First-principles data

With r2SCAN+rVV10, we obtain for KNaTe (space group P4/nmm) a unit cell volume of 205.2 Å³ and a number of formula units Z of 2.

With PBEsol, we obtain for CaTi3Sb4 (space group Fmmm) a unit cell volume (64 atoms) of 1388 Å³.

With PBEsol, we obtain for trigonal Al2In2NSb3 (space group P3m1, trigonal) a unit cell volume (Z = 1) of 213.9 Å³.

Calculations on rhombohedral AgCo3Cu3 (space group R3m, rhombohedral) with EAM (force field) yield a unit cell volume (hexagonal axes, 21 atoms) of 262.7 Å³.

With r2SCAN+D3, we obtain for hexagonal Ba3Ir (space group P63/mcm, hexagonal) a unit cell volume of 392.6 Å³, a number of formula units Z of 2 and a volume per atom of 49.07 Å³.

With r2SCAN, we obtain for InAl4AsSbP3 (space group Cm) a unit cell volume of 470.7 Å³ and a number of atoms in the cell of 20.

Calculations on cubic barium indium niobate (space group Fm-3m, cubic) with LAK yield a unit cell volume (40 atoms) of 596.1 Å³.

With r2SCAN+rVV10, we obtain for monoclinic Ag2Cr3P2S10 (space group C2, monoclinic) a unit cell volume of 699.0 Å³, a number of atoms in the cell of 34 and a volume per atom of 20.56 Å³.

Calculations on triclinic ordered Pb2CdO2Br0.5Cl1.5 (space group P1, triclinic) with r2SCAN+rVV10 yield a unit cell volume of 305.0 Å³ and a number of atoms in the cell of 14.

Calculations on tetragonal Cu4Hf3Ta (space group P4/mmm, tetragonal) with MACE-MPA-0 (machine-learned potential) yield a unit cell volume of 130.5 Å³ and a number of formula units Z of 1.

Calculations on rhombohedral Ga9Li8Sr2 (space group R3, rhombohedral) with r2SCAN yield a unit cell volume (hexagonal axes) of 1039 Å³, a number of atoms in the cell of 57 and a volume per atom of 18.23 Å³.

With r2SCAN, we obtain for hexagonal HgRb (space group P63/mmc, hexagonal) a unit cell volume (Z = 2) of 187.4 Å³.

With r2SCAN+rVV10, we obtain for orthorhombic Cs2Pt3Se4 (space group Fmmm, orthorhombic) a unit cell volume of 1026 Å³ and a number of atoms in the cell of 36.

With LDA, we obtain for tetragonal titanium(IV) selenide (space group P42/mnm, tetragonal) a unit cell volume (6 atoms) of 127.3 Å³.

With r2SCAN, we obtain for tetragonal ordered Mg0.5Zn0.5Cl2 (space group I41cd, tetragonal) a unit cell volume of 2647 Å³, a number of atoms in the cell of 96 and a volume per atom of 27.57 Å³.

Calculations on orthorhombic Al2InN3 (space group Cmc21, orthorhombic) with PBEsol yield a unit cell volume of 287.5 Å³, a number of atoms in the cell of 24 and a volume per atom of 11.98 Å³.

With PET-OMAD-S (machine-learned potential), we obtain for tetragonal C4HfMgOs2 (space group P4mm, tetragonal) a unit cell volume (Z = 1) of 94.47 Å³ and a volume per atom of 11.81 Å³.

With r2SCAN, we obtain for tetragonal Gd5In (space group P4/mmm, tetragonal) (remark: doubtful: it relaxed to a cell whose proportions differ from the given one's by over 8%) a unit cell volume (6 atoms) of 193.8 Å³.

Calculations on rhombohedral Ba2Pt (space group R-3m, rhombohedral) with r2SCAN yield a unit cell volume (hexagonal axes, Z = 3) of 414.2 Å³ and a volume per atom of 46.02 Å³.

With LDA, we obtain for InGa2PAs2 (space group P3m1) a unit cell volume of 139.6 Å³ and a number of atoms in the cell of 6.

With r2SCAN, we obtain for triclinic K2O14Pu3Se2 (space group P-1, triclinic) a unit cell volume (Z = 1) of 353.6 Å³.

With PBE, we obtain for orthorhombic GaInN3Y (space group Imm2, orthorhombic) a unit cell volume of 151.7 Å³ and a number of atoms in the cell of 12.

With PBEsol, we obtain for monoclinic Ge4Si4Ta3W (space group Cm, monoclinic) a unit cell volume of 356.5 Å³ and a number of atoms in the cell of 24.

With PBE, we obtain for Bi2Sb2SeTe5 (space group Pm) a unit cell volume of 347.4 Å³ and a number of formula units Z of 1.

Calculations on rhombohedral CoF6Pt (space group R-3, rhombohedral) with r2SCAN yield a unit cell volume (hexagonal axes, Z = 3) of 294.2 Å³.

Calculations on tetragonal AgPt4 (space group I4/m, tetragonal) with PBEsol yield a unit cell volume (10 atoms) of 152.6 Å³.

Calculations on orthorhombic Au8TaV3 (space group Immm, orthorhombic) with PBEsol (remark: doubtful) yield a unit cell volume (Z = 2) of 388.7 Å³.

Calculations on monoclinic HgO32Sn15Ti8 (space group Cm, monoclinic) with r2SCANh yield a unit cell volume (112 atoms) of 1690 Å³ and a volume per atom of 15.09 Å³.

Calculations on cubic GaGe3Ni4 (space group Im-3m, cubic) with r2SCAN yield a unit cell volume of 198.5 Å³ and a number of formula units Z of 2.

With mBEEF, we obtain for orthorhombic CdGa3Rh2 (space group Fmmm, orthorhombic) a unit cell volume of 427.9 Å³ and a number of formula units Z of 4.

With LDA, we obtain for orthorhombic CHf3N3Nb (space group Pmmm, orthorhombic) a unit cell volume of 89.16 Å³ and a number of formula units Z of 1.

Calculations on hexagonal STeW (space group P-6m2, hexagonal) with vdW-DF3-opt2 yield a unit cell volume (Z = 2) of 128.6 Å³.